Computed values

EAM (force field) predicts that Au in Fm-3m has a volume of the conventional unit cell (4 atoms) of 67.92 Å³ and a volume per atom of 16.98 Å³.